Crystal, Symmetry, Method, Result
tantalum niobium carbide TaNb2C3, Immm, PET-OMat-S (machine-learned potential), volume of the unit cell (12 atoms) 136.4 Å³; volume per atom 11.37 Å³
cadmium scandium indium selenide CdScInSe4, P222, MACE-MPA-0 (machine-learned potential), volume of the unit cell 215.0 Å³; number of atoms in the cell 7